First-principles data

Y3HgC [Imma] by r2SCAN => magnetic moment 0.00 μB per formula unit